DFT results

Sc3TaN4 (Cmmm) | PBEsol | 300 K nanowire resistivity for a square cross section 8 nm on a side 20.8 micro-ohm cm
rhombohedral Pb₄Hg (R3̄m) | PBEsol | 300 K nanowire resistivity for a square cross section 8 nm on a side 29.2 micro-ohm cm